Task: estimate the r2SCAN result for cubic CuFeCr4Se8 (space group F-43m).
Answer: Curie transition temperature 288 K, molecular-field ordering temperature 424 K, magnon energy bandwidth 109 meV, stiffness constant D in the magnon dispersion E = Dq² 275 meV Å² and A_ex 2.7 pJ/m

Task: estimate the r2SCAN result for BaAg7F12 (space group Im-3).
Answer: Curie transition temperature 193 K, molecular-field ordering temperature 338 K, Θ_CW 338 K and magnon energy bandwidth 665 meV

Q: What does r2SCAN give for tetragonal Hf2CrPd (space group P4/mmm)?
A: The Curie transition temperature is 492 K, the molecular-field ordering temperature is 710 K, the Θ_CW is 710 K and the magnon energy bandwidth is 553 meV.

Task: estimate the r2SCAN+U+rVV10 result for trigonal Cr3SBr7 (space group P3m1).
Answer: Curie transition temperature 70 K, molecular-field ordering temperature 223 K, Θ_CW 223 K, magnon energy bandwidth 62 meV, stiffness constant D in the magnon dispersion E = Dq² 36 meV Å² and A_ex 0.47 pJ/m

Q: What does r2SCAN give for monoclinic Y2ZnGa2 (space group C2/m)?
A: The Curie transition temperature is 96 K, the molecular-field ordering temperature is 143 K, the Θ_CW is 143 K and the magnon energy bandwidth is 306 meV.

Task: estimate the r2SCAN+U+rVV10 result for bobjonesite (VO(SO4)·3H2O).
Answer: Curie transition temperature 0.31 K, molecular-field ordering temperature 0.84 K, Θ_CW 0.84 K, magnon energy bandwidth 0.81 meV, stiffness constant D in the magnon dispersion E = Dq² 0.94 meV Å² and A_ex 0.00 pJ/m

Q: What does r2SCAN+U give for orthorhombic CsTiVF6 (space group Imma)?
A: The Curie transition temperature is 38 K, the molecular-field ordering temperature is 58 K, the Θ_CW is 39 K, the magnon energy bandwidth is 33 meV, the stiffness constant D in the magnon dispersion E = Dq² is 35 meV Å² and the A_ex is 0.38 pJ/m.

Q: What does r2SCAN give for trigonal AcMnPtO6 (space group P312)?
A: The Curie transition temperature is 191 K, the molecular-field ordering temperature is 227 K, the Θ_CW is 227 K and the magnon energy bandwidth is 79 meV.

Task: estimate the r2SCAN+rVV10 result for CuVP2S6 (space group P1).
Answer: Curie transition temperature 18 K, molecular-field ordering temperature 26 K, Θ_CW 26 K, magnon energy bandwidth 12 meV, stiffness constant D in the magnon dispersion E = Dq² 34 meV Å² and A_ex 0.14 pJ/m

Q: What does r2SCAN give for Sc2Co2Al (space group Cmmm)?
A: The Curie transition temperature is 523 K, the molecular-field ordering temperature is 810 K, the Θ_CW is 810 K and the magnon energy bandwidth is 948 meV.

Task: estimate the r2SCAN+U+rVV10 result for orthorhombic Cs2CrBr2Cl2 (space group Cmce).
Answer: Curie transition temperature 104 K, molecular-field ordering temperature 246 K, Θ_CW 246 K and magnon energy bandwidth 64 meV

Q: What does r2SCAN+U give for rhombohedral LiMn3(HSeO3)6(SeO3)2 (space group R-3)?
A: The Curie transition temperature is 31 K, the molecular-field ordering temperature is 42 K, the Θ_CW is 42 K, the magnon energy bandwidth is 8.2 meV, the stiffness constant D in the magnon dispersion E = Dq² is 29 meV Å² and the A_ex is 0.26 pJ/m.

Q: What does r2SCAN+rVV10 give for triclinic C24H20Mn3N10O10 (space group P-1)?
A: The Curie transition temperature is 8.5 K, the molecular-field ordering temperature is 26 K, the Θ_CW is -23 K, the magnon energy bandwidth is 3.7 meV, the stiffness constant D in the magnon dispersion E = Dq² is 13 meV Å² and the A_ex is 0.04 pJ/m.

Task: estimate the r2SCAN result for cubic CrPS (space group P213).
Answer: Curie transition temperature 573 K, molecular-field ordering temperature 730 K, Θ_CW 730 K, magnon energy bandwidth 173 meV, stiffness constant D in the magnon dispersion E = Dq² 358 meV Å² and A_ex 8.8 pJ/m

Task: estimate the r2SCAN result for monoclinic Sc3BrCl7 (space group Cm).
Answer: Curie transition temperature 102 K, molecular-field ordering temperature 227 K, Θ_CW 226 K and magnon energy bandwidth 654 meV

Q: What does r2SCAN+U give for rhombohedral Cs2LiTi3F12 (space group R-3m)?
A: The Curie transition temperature is 3.1 K, the molecular-field ordering temperature is 7.8 K, the Θ_CW is 7.8 K and the magnon energy bandwidth is 6.0 meV.